| crystal | space group | system | theory | mean electron mass [electron masses] |
|---|---|---|---|---|
| cubic potassium bismuthide | - | pressure: 0.5 GPa | PBEsol | 0.06 |
| ZnHgS<sub>2</sub> | P6<sub>3</sub>mc, no. 186 | applied [1-100]–[0001] shear of +2.25% | PBEsol | 0.06 |
| HfSb<sub>2</sub>Se<sub>5</sub> | P-3m1, no. 164 | - | r²SCAN+D4 | 0.64 |
| hexagonal sodium phosphide | - | - | PBE+D3 | 0.09 |